| Compound | Space group | System | Method | Calculated energy gap [eV] |
|---|---|---|---|---|
| In4AsSb3 | Pc | - | optPBE-vdW | 0.00 |
| CoFeRhS$_4$ | P4$_1$22, no. 91 | - | HSE06 hybrid DFT | 1.09 |
| Fe$_3$Ir | Pmmn, no. 59 | (1 0 0)-oriented surface, 6.0 Å film | HISS | 0.00 |
| Mg2V2O7 | P-1 | - | HSE06 hybrid DFT | 4.32 |